We ran r²SCAN on RbLiWO4 [#9] and found that its energy separation between the two highest valence bands is 0.00 eV.

We ran r²SCAN on epsilon-vanadyl phosphate [#9] and found that its energy separation between the two highest valence bands is 0.17 eV.

We ran r2SCAN+rVV10 on C9H6IN [#14] and found that its energy separation between the two highest valence bands is 0.02 eV.

When K2PtCl4 (potassium tetrachloroplatinate(II)) [#123] is calculated with r2SCAN+rVV10, the energy separation between the two highest valence bands is 0.00 eV.

When C16H11N2OP [#2] is calculated with r2SCAN+rVV10, the energy separation between the two highest valence bands is 0.00 eV.

We ran r2SCAN+rVV10 on CsKPdTe2 [Imm2] and found that its energy separation between the two highest valence bands is 0.26 eV.

When KSiBO4 [#159] is calculated with r²SCAN, the energy separation between the two highest valence bands is 0.00 eV.

When NaLa2PaN4 [#42] is calculated with r²SCAN, the energy separation between the two highest valence bands is 0.04 eV.

When HgTcO4Cl [#12] is calculated with r2SCAN+rVV10, the energy separation between the two highest valence bands is 0.08 eV.

We ran r2SCAN+rVV10 on CaBi2Te4 [#166] and found that its energy separation between the two highest valence bands is 0.47 eV.

When C12H17ClFNO [#4] is calculated with r2SCAN+rVV10, the energy separation between the two highest valence bands is 0.01 eV.

When RbKCu4P2 [I-4m2] is calculated with r2SCAN+rVV10, the energy separation between the two highest valence bands is 0.00 eV.

When Pb3Se2Cl2 [#12] is calculated with r2SCAN+rVV10, the energy separation between the two highest valence bands is 0.61 eV.

We ran r²SCAN on SrZn2As2 [#62] and found that its energy separation between the two highest valence bands is 0.00 eV.

We ran r²SCAN on BaMgGe [#198] and found that its energy separation between the two highest valence bands is 0.00 eV.

When Fr2LiRh3F12 [#166] is calculated with r²SCAN, the energy separation between the two highest valence bands is 0.01 eV.

When CaMg2FeH8 [P-3m1] is calculated with r²SCAN, the energy separation between the two highest valence bands is 0.02 eV.

When Ca5Te4S [#71] is calculated with r2SCAN+rVV10, the energy separation between the two highest valence bands is 0.13 eV.

We ran r2SCAN+rVV10 on Rb7O2I3 [#65] and found that its energy separation between the two highest valence bands is 0.02 eV.

We ran r2SCAN+rVV10 on Ca3SbBr3 [#221] and found that its energy separation between the two highest valence bands is 0.00 eV.

We ran r²SCAN on Ra2CrN3 [#2] and found that its energy separation between the two highest valence bands is 1.16 eV.

When AsCl5 (arsenic pentachloride) [#59] is calculated with r2SCAN+rVV10, the energy separation between the two highest valence bands is 0.00 eV.

When Ca2NbWN5 [#36] is calculated with r²SCAN, the energy separation between the two highest valence bands is 0.11 eV.

We ran r²SCAN on ZnSb2O(PO4)2 [#19] and found that its energy separation between the two highest valence bands is 0.00 eV.